Within PET-OMat-S (machine-learned potential), Mo2Ru4AgAl in R-3m is found to have a cell volume per atom of 14.7 Å³ per atom.